Calculated properties

Crystal	Space group	Theory	Remark	Result
tetragonal ordered Cd<sub>0.25</sub>Zn<sub>0.75</sub>O	P-4m2	DFT (PBEsol)	-	isotropic shear modulus μ (Hill approximation) 30.58 GPa; Hill-averaged Young's modulus 85.27 GPa; C11 192.6 GPa; C12 82.76 GPa; C13 124.9 GPa
BaEu3Ti4O10	I4/mmm	MACE-MPA-0 (machine-learned potential)	-	isotropic shear modulus μ (Hill approximation) 63.73 GPa; Hill-averaged Young's modulus 164.0 GPa; frequency of the highest optical mode at Γ in the computed cell 591.1 1/cm; mixing energy relative to Ba<sub>2</sub>Ti<sub>2</sub>O<sub>5</sub> and Eu<sub>2</sub>Ti<sub>2</sub>O<sub>5</sub> in the P4/mmm structure 36.27 meV atom⁻¹; VRH Poisson's ratio 0.287; v<sub>L</sub> (polycrystal) 5.825 km/s
CsKV2N4	F-43m	SevenNet-0 (machine-learned potential)	-	isotropic shear modulus μ (Hill approximation) 27.63 GPa; Hill-averaged Young's modulus 76.36 GPa; C11 128.6 GPa; C12 97.23 GPa; C44 40.36 GPa; VRH Poisson's ratio 0.382
rhombohedral ZnInAsSe	R3m	PBEsol+D3	-	isotropic shear modulus μ (Hill approximation) 25.36 GPa; Hill-averaged Young's modulus 67.26 GPa; C11 103.6 GPa; C12 47.21 GPa; C13 41.68 GPa
tetragonal CuZn<sub>2</sub>Al	I-4m2	PET-OMat-S (machine-learned potential)	-	isotropic shear modulus μ (Hill approximation) 11.28 GPa; Hill-averaged Young's modulus 32.50 GPa; C11 133.8 GPa; C12 72.43 GPa; C13 72.09 GPa; C33 124.1 GPa
monoclinic YInC<sub>3</sub>N<sub>6</sub>	Cm	PET-OMAD-S (machine-learned potential)	-	isotropic shear modulus μ (Hill approximation) 36.78 GPa; Hill-averaged Young's modulus 98.05 GPa; VRH Poisson's ratio 0.333; v<sub>L</sub> (polycrystal) 6.011 km/s; polycrystalline shear wave velocity 3.007 km/s; Debye temperature Θ<sub>D</sub> from the average sound velocity 438.4 K
hexagonal ZnCN<sub>2</sub>	P6<sub>3</sub>/mmc	PET-OMat-S (machine-learned potential)	-	isotropic shear modulus μ (Hill approximation) 31.94 GPa; Hill-averaged Young's modulus 86.58 GPa; C11 126.7 GPa; C12 53.37 GPa; C13 70.01 GPa; C33 358.1 GPa
rhombohedral LuAgSSe	R-3m	MACE-MPA-0 (machine-learned potential)	-	isotropic shear modulus μ (Hill approximation) 12.02 GPa; Hill-averaged Young's modulus 33.90 GPa; C11 76.63 GPa; C12 63.29 GPa; C13 46.90 GPa; C33 95.04 GPa
HfZrO4	Cmmm	r2SCAN meta-GGA	-	isotropic shear modulus μ (Hill approximation) 105.2 GPa; Hill-averaged Young's modulus 273.0 GPa; VRH Poisson's ratio 0.297; v<sub>L</sub> (polycrystal) 7.064 km/s; polycrystalline shear wave velocity 3.795 km/s
Mn3STe2	Imm2	PET-OMat-S (machine-learned potential)	not the ground state	isotropic shear modulus μ (Hill approximation) 10.79 GPa; Hill-averaged Young's modulus 28.97 GPa; VRH Poisson's ratio 0.343; v<sub>L</sub> (polycrystal) 3.202 km/s; polycrystalline shear wave velocity 1.566 km/s; Debye temperature Θ<sub>D</sub> from the average sound velocity 171.6 K
triclinic K<sub>4</sub>AuI<sub>2</sub>Cl	P-1	PET-MAD-S 1.6 (machine-learned potential)	-	isotropic shear modulus μ (Hill approximation) 7.32 GPa; Hill-averaged Young's modulus 18.55 GPa; VRH Poisson's ratio 0.268; v<sub>L</sub> (polycrystal) 2.603 km/s; polycrystalline shear wave velocity 1.465 km/s; Debye temperature Θ<sub>D</sub> from the average sound velocity 142.9 K
Ti4Pt4SiGe3	P-43m	r2SCAN meta-GGA	-	isotropic shear modulus μ (Hill approximation) 69.64 GPa; Hill-averaged Young's modulus 183.9 GPa; frequency of the highest optical mode at Γ in the computed cell 342.8 1/cm; mixing energy relative to TiPtGe and TiPtSi in the F-43m structure -1.151 meV atom⁻¹; VRH Poisson's ratio 0.320; v<sub>L</sub> (polycrystal) 5.213 km/s
rhombohedral Al<sub>6</sub>PAs<sub>5</sub>	R3	PET-OMAD-S+D3(BJ) (machine-learned potential)	-	isotropic shear modulus μ (Hill approximation) 35.70 GPa; Hill-averaged Young's modulus 92.16 GPa; C11 125.7 GPa; C12 55.68 GPa; C13 37.39 GPa; C33 148.8 GPa
tetragonal Ru<sub>2</sub>Ni	I4/mmm	MACE-MPA-0 (machine-learned potential)	-	isotropic shear modulus μ (Hill approximation) 130.8 GPa; Hill-averaged Young's modulus 334.4 GPa; C11 448.0 GPa; C12 124.9 GPa; C13 188.4 GPa; C33 359.8 GPa
tetragonal La<sub>3</sub>CuN<sub>3</sub>	P4/mmm	MACE-MPA-0 (machine-learned potential)	-	isotropic shear modulus μ (Hill approximation) 49.37 GPa; Hill-averaged Young's modulus 127.5 GPa; C11 170.8 GPa; C12 63.34 GPa; C13 62.69 GPa; C33 202.6 GPa
Si5Sn	I-4m2	vdW-DF3-opt2	-	isotropic shear modulus μ (Hill approximation) 50.47 GPa; Hill-averaged Young's modulus 124.5 GPa; C11 153.0 GPa; C12 28.41 GPa; C13 52.08 GPa